Simulation summary

formula, symmetry, system, theory, remark, result
RhBO3, R-3c, 300 K, r²SCAN, -, force from third-order IFCs as % of that from second-order IFCs at classical thermal displacements 12; percentage share of four-phonon interactions in the scattering of heat-conducting phonons 3; percentage of lattice thermal conductivity from wave-like tunnelling 1
VBSbO, P4/nmm, -, MS2, doubtful: it includes the strain energy of another functional's geometry, formation energy per atom -0.36 eV atom⁻¹
TbHg(100)/CdO(100) interface, -, -, r2SCAN+rVV10, this method failed a lab check: work of separation, ideal work of separation 3.40 J/m^2
ZrSiO4(100) with a Th2N2Te(101) overlayer, -, -, r2SCAN+rVV10 with HSE06 band edges, -, valence band offset (Th2N2Te relative to ZrSiO4) 4.11 eV; conduction band offset (Th2N2Te relative to ZrSiO4) -0.34 eV